Computed values

* MgCu₂O₄ [I4₁/a]: LDA unit cell volume (Z = 4) 264.1 Å³
* MgGaAlTeSe₃ [P1]: r2SCAN+rVV10 unit cell volume (Z = 1) 187.7 Å³
* Ta₂WB₆ [R3̄m]: PET-OMat-S (machine-learned potential) unit cell volume (hexagonal axes) 246.1 Å³, number of formula units Z 3
* Sr₃NiInO₆ [C2/c]: r2SCAN+U unit cell volume 596.6 Å³, number of atoms in the cell 44
* SrCaCd₄P₄ [C2/m]: PBEsol unit cell volume 449.4 Å³, number of formula units Z 2
* HfMoO₄(TeO₃) [P1̄]: r2SCAN+D4 unit cell volume (20 atoms) 324.8 Å³
* ZrTi3Pd12 [P-3m1]: EAM (force field) unit cell volume 257.5 Å³, number of formula units Z 1, volume per atom 16.09 Å³
* GeBiSbTe4 [I-4m2]: r2SCAN unit cell volume 461.0 Å³, number of formula units Z 2
* EuLaZnIn [Imm2]: r2SCAN unit cell volume 231.7 Å³, number of atoms in the cell 8
* MgZn₄S₃Se₂ [R3m]: PBEsol unit cell volume (hexagonal axes) 632.2 Å³, number of atoms in the cell 30, volume per atom 21.07 Å³
* KRb₃AuBr₂Cl [Pm]: r2SCAN unit cell volume 312.4 Å³, number of formula units Z 1, volume per atom 39.05 Å³
* GaSCl [Pmn2₁]: vdW-DF3-opt2 unit cell volume (6 atoms) 140.6 Å³
* NdScO3 [Pnma]: rev-vdW-DF2 unit cell volume (20 atoms) 259.2 Å³
* TaSnS3Te [P3m1]: SCAN+rVV10 unit cell volume 135.3 Å³, number of atoms in the cell 6
* KBaCa₂Sb₂F [Cmcm]: r2SCAN unit cell volume 867.7 Å³, number of atoms in the cell 28, volume per atom 30.99 Å³
* KNaLi₂Be₄P₄ [C2/m]: PBEsol unit cell volume 383.6 Å³, number of formula units Z 2